Calculated properties

Ti4O (Pm-3m) by LDA+U => conventional cell volume 72.93 Å³, number of formula units Z 1, volume per atom 14.59 Å³